Simulation summary

Within r²SCAN, Cu2AgGa2 in Cmmm is found to have a reflectance (450 nm) of 66 %, a reflectance (550 nm) of 67 %, a reflectance (633 nm) of 71 % and a reflectance (650 nm) of 72 %.